Computed values

compound & symmetry & theory & result \\
\hline
AcCuSb2 & P4/nmm & r²SCAN+rVV10 & mean net atomic charge of Ac from Bader analysis 1.68 e; mean net atomic charge of Cu from Bader analysis -0.08 e; mean net atomic charge of Sb from Bader analysis -0.80 e \\
Dy-Pt-Ga compound DyPtGa & Pnma & r²SCAN & mean net atomic charge of Dy from Bader analysis 1.65 e; mean net atomic charge of Pt from Bader analysis -1.75 e; mean net atomic charge of Ga from Bader analysis 0.10 e \\
Sr2IrZn3Ge4 & P-4m2 & r²SCAN & mean net atomic charge of Sr from Bader analysis 1.38 e; mean net atomic charge of Ir from Bader analysis -1.06 e; mean net atomic charge of Zn from Bader analysis 0.05 e; mean net atomic charge of Ge from Bader analysis -0.46 e \\
ScAg2Zn6 & Immm & r²SCAN & mean net atomic charge of Sc from Bader analysis 1.48 e; mean net atomic charge of Ag from Bader analysis -0.25 e; mean net atomic charge of Zn from Bader analysis -0.16 e \\